WSi (P2₁3), (201) surface by r2SCAN -> surface energy 2.6 J/m²